kesterite-type Cu2ZnSnS4
functional: DFT (PBEsol)
cell volume (16 atoms): 310.5 Å³
volume per atom: 19.41 Å³

Sr2Mg2SiGe (space group P4mm)
functional: DFT (PBEsol)
cell volume (6 atoms): 152.1 Å³